Computed values

CaMn2PuO6 (space group #146) by r²SCAN+U -> net magnetization 1.2 μ_B/atom
GaSbAs (88.9% As) (space group #216), disordered solid solution by r²SCAN+rVV10 -> ΔE_mix 10.7 meV per atom, interaction parameter Ω 0.217 eV per shared site, density 5.38 g/cm^3, (V − V_Vegard)/V_Vegard 0.0 %
bcc rubidium by optB88-vdW -> cell length a 5.498 Å; vs experiment: a = 5.62 Å (bcc, equilibrium value at absolute zero)
Sr2O(CN2) (space group #166), manganese at the strontium position (Mn(Sr)) by HSE06 (remark: further charges may be stable) -> transition level ε(3−/−) measured from the VBM 4.88 eV, transition level ε(3−/−) measured down from the CBM 0.03 eV
Tl2InAlTe4 (space group C2) by r²SCAN+rVV10 -> zz component of the In electric-field-gradient tensor in its principal axis system 5.57 ×10²¹ V/m², asymmetry parameter of the electric field gradient at In 0.67, magnitude of CQ(In) 104 MHz, highest In NQR frequency 16.7 MHz, zz component of the Al electric-field-gradient tensor in its principal axis system 1.32 ×10²¹ V/m², asymmetry parameter of the electric field gradient at Al 0.48
Y2MnPdC (space group #123) by r²SCAN -> average net Bader charge per Y atom 1.72 e, average net Bader charge per Mn atom 0.36 e, average net Bader charge per Pd atom -1.76 e, average net Bader charge per C atom -2.03 e
Zn3AsAt3 (space group #6) by r²SCAN+rVV10 -> energy above the convex hull 0.0 meV per atom, density 6.65 g/cm^3, formation energy with SOC -0.297 eV atom⁻¹
perovskite YTiO3 (space group Pnma), neutral Ti vacancy, Ti-rich by r²SCAN+U -> Δμ_tot -4 Bohr magnetons
Sc2Pd8As (space group #123) by r²SCAN -> n(As 4p) per atom summed over filled states 3.5, occupied As 4p band centre relative to EF -5.05 eV
KBC (space group #194) by SevenNet-0 (machine-learned potential) (remark: doubtful: it relaxed to a cell whose proportions differ from the given one's by over 8%) -> lowest optical phonon frequency at Γ (imaginary shown as negative) -161.9 cm-1
B20 RuGe (space group #198), temperature: 300, grain: 50 by Boltzmann equation in PET-MAD, on a structure that the potential relaxed and DFT didn't -> mean LTC in 50 nm grains at room temperature from Boltzmann transport calculations using a machine-learned force field 3.98 W/(m·K)
ordered In0.25Al0.75P (space group #215), electrons as charge carriers by PBEsol on HSE06 bands with spin–orbit coupling -> all-valley density-of-states mass m_DOS at room temperature 0.84 m₀, effective DOS at room temperature 1.9 ×10¹⁹ per cm³, model-predicted Seebeck coefficient α at a doping level of 1e18 cm⁻³ and T = 300 K -430 μV/K, calculated maximum power factor S²σ at room temperature 27 μW/(cm K²), ion-clamped dielectric constant 7.90, low-frequency dielectric constant ε(0) 10.2
chalcopyrite silver aluminium telluride by r²SCAN with the gap of HSE06, with independent particles -> k_film(365 nm) 0.89, real part of the film's complex refractive index at 365 nm 3.75
Ba2NdMoO6 (space group C2/m) by r²SCAN+U -> modulus of rigidity 45.0 GPa, E 121 GPa, transverse contraction ratio 0.35, density 6.47 g/cm^3, bulk modulus −V(∂P/∂V) 134 GPa, Ranganathan–Ostoja-Starzewski anisotropy index 1.6
Tb2Ti2O5S2 (space group I4/mmm), at 600 K by r²SCAN -> a-axis lattice thermal conductivity of a single 100 nm grain 3.7 W/(m·K), lattice contribution to the thermal conductivity along b within one grain of size 100 nm 3.7 W/(m·K), intragrain lattice thermal conductivity along c for a grain size of 100 nm 1.3 W/(m·K)
Cu2HgSnTe2Se2 (space group #5), dysprosium at the mercury position (Dy(Hg)), under the most favorable growth conditions for the defect by r²SCAN+rVV10 with HSE06 band edges -> ΔHf (EF = E_VBM + Eg/2) 1.60 eV
Na3LiHf2S6 (space group C2/m), In on Hf's site by r²SCAN, against HSE06's band edges -> acceptor level above the VBM 0.60 eV, deepest defect transition level, from the nearer of the VBM and CBM 0.60 eV
MnFe2Ga3 (space group P4/mmm) by r²SCAN -> incompressibility 123 GPa
NiRhF4 (space group P-1) by r²SCAN+U and HSE06 -> total (electronic + ionic) dielectric constant 6
manganese carbodiimide (space group #187) by r²SCAN -> ΔHf -0.3 eV atom⁻¹
CaMg4HgSi (space group #123), (112) facet by r²SCAN -> surface energy σ 0.5 J/m^2
Cs2K2TeO5 (space group #136) by r²SCAN shifted to the HSE06 gap -> direct absorption onset at α = 1 μm⁻¹ 4.80 eV, calculated offset of the absorption onset above the band gap 0.85 eV, direct absorption onset at α = 10 μm⁻¹ 5.51 eV, optical absorption coefficient for vertical transitions at a wavelength of 589 nm 0.00 per μm, maximum theoretical PV efficiency for a 0.5-micrometer-thick absorber (direct absorption only) 0.0 %
amorphous Ti61Pb39 oxide by r²SCAN+rVV10 (remark: a learned potential made the glass) -> vibrational specific heat (harmonic, T = 100 K) 0.174 kJ/(kg K), vibrational specific heat (harmonic, T = 150 K) 0.247 kJ/(kg K), vibrational specific heat (harmonic, T = 200 K) 0.302 kJ/(kg K), vibrational specific heat (harmonic, T = 250 K) 0.343 kJ/(kg K), vibrational specific heat (harmonic, T = 300 K) 0.373 kJ/(kg K), vibrational specific heat (harmonic, T = 400 K) 0.411 kJ/(kg K)
ordered Hf0.25Ti0.75TaCr (space group #10) by SevenNet-0 (machine-learned potential) -> ΔHf 0.0 eV atom⁻¹